Calculated properties

strained cells' stresses (r2SCAN+rVV10) gives sulvanite-type Cu3NbTe4 a longitudinal elastic stiffness given to AMSET of 71 GPa.

strained cells' stresses (r2SCAN+rVV10) gives Cd3Se2S in Cmc21 a longitudinal elastic stiffness given to AMSET of 76 GPa.